DFT results

HfZnSr2S5 [Cmc21] was studied in HSE06+SOC, where its undoped Seebeck coefficient (a, 900 K) equals -803 μV/K and its undoped Seebeck coefficient (b, 900 K) equals 826 μV/K.
Within HSE06+SOC, SrCa2BN3 [P4/mmm] is found to have a undoped Seebeck coefficient (a, 600 K) of -4 μV/K, a undoped Seebeck coefficient (a, 900 K) of 16 μV/K, a undoped Seebeck coefficient (c, 600 K) of -847 μV/K and a undoped Seebeck coefficient (c, 900 K) of -604 μV/K.
ZnCd2Te3 [Cc] was studied in HSE06+SOC, where its undoped Seebeck coefficient (best conducting, 900 K) equals -522 μV/K, its undoped Seebeck coefficient (second, 900 K) equals -520 μV/K and its undoped Seebeck coefficient (third, 900 K) equals -518 μV/K.
Within r2SCAN+SOC, HgMgSeS [R3m] (remark: The undoped crystal's own electrons and holes change the coefficient by 10 μV/K or more up to 10¹⁸ per cm³ at 900 K, and the second set's often at heavier doping and lower temperature too. Those values hang on the gap, and on giving electrons and holes the same relaxation time. r2SCAN usually makes a gap too narrow. HSE06 gives these bands a gap of 1.12 eV) is found to have a undoped Seebeck coefficient (a, 600 K) of -377 μV/K, a undoped Seebeck coefficient (a, 900 K) of -252 μV/K, a undoped Seebeck coefficient (c, 600 K) of -634 μV/K and a undoped Seebeck coefficient (c, 900 K) of -446 μV/K.
Within r2SCAN+SOC, AlInSb2 [R3m] (remark: The undoped crystal's own electrons and holes change the coefficient by 10 μV/K or more up to 10¹⁸ per cm³ at 900 K, and the second set's often at heavier doping and lower temperature too. Those values hang on the gap, and on giving electrons and holes the same relaxation time. r2SCAN usually makes a gap too narrow. HSE06 gives these bands a gap of 0.91 eV) is found to have a undoped Seebeck coefficient (a, 600 K) of -152 μV/K, a undoped Seebeck coefficient (a, 900 K) of -148 μV/K, a undoped Seebeck coefficient (c, 600 K) of -531 μV/K and a undoped Seebeck coefficient (c, 900 K) of -344 μV/K.
Within r2SCAN+SOC, Hg4TeS3 [Pmn21] (remark: The undoped crystal's own electrons and holes change the coefficient by 10 μV/K or more up to 10¹⁹ per cm³ at 300 K, up to 10²⁰ at 600 K and up to 10²⁰ at 900 K, and the second set's often at heavier doping and lower temperature too. Those values, of which some even have their sign reversed, hang on the gap, and on giving electrons and holes the same relaxation time. r2SCAN usually makes a gap too narrow) is found to have a undoped Seebeck coefficient (a, 300 K) of -59 μV/K, a undoped Seebeck coefficient (a, 600 K) of -56 μV/K, a undoped Seebeck coefficient (a, 900 K) of -54 μV/K, a undoped Seebeck coefficient (b, 300 K) of -85 μV/K, a undoped Seebeck coefficient (b, 600 K) of -74 μV/K and a undoped Seebeck coefficient (b, 900 K) of -69 μV/K.
Within r2SCAN+SOC, Sn2Se3S [P-1] (remark: The undoped crystal's own electrons and holes change the coefficient by 10 μV/K or more up to 10¹⁸ per cm³ at 600 K and up to 10¹⁹ at 900 K, and the second set's often at heavier doping and lower temperature too. Those values, of which some even have their sign reversed, hang on the gap, and on giving electrons and holes the same relaxation time. r2SCAN usually makes a gap too narrow. HSE06 gives these bands a gap of 1.06 eV) is found to have a undoped Seebeck coefficient (best conducting, 600 K) of -392 μV/K, a undoped Seebeck coefficient (best conducting, 900 K) of -302 μV/K, a undoped Seebeck coefficient (second, 600 K) of -454 μV/K, a undoped Seebeck coefficient (second, 900 K) of -349 μV/K, a undoped Seebeck coefficient (third, 600 K) of -268 μV/K and a undoped Seebeck coefficient (third, 900 K) of -193 μV/K.
Within HSE06+SOC, ThSe2 [Pnma] is found to have a undoped Seebeck coefficient (900 K) of -15 μV/K.